Q: What does r2SCAN+rVV10 give for Y4AuTe3(110) surface [#65] (terminated by a half-occupied layer of Te over 2 Y)?
A: The surface energy is 1.0 J/m2.